DFT results

When Au2AgSb (space group P4/mmm) is calculated with PET-MAD-S 1.6 (machine-learned potential), the unit cell volume (4 atoms) is 79.10 Å³ and the volume per atom is 19.77 Å³.
When Y6Bi2SbO6 (space group Fmmm) is calculated with DFT (PBEsol) (remark: doubtful: it relaxed to a cell whose proportions differ from the given one's by over 8%), the unit cell volume (60 atoms) is 1166 Å³.
We ran MACE-MPA-0 (machine-learned potential) on W2MoSi6 (space group C2/m) and found that its unit cell volume (18 atoms) is 243.4 Å³.
When InBAs2 (space group P3m1) is calculated with PW91, the unit cell volume (Z = 2) is 168.2 Å³.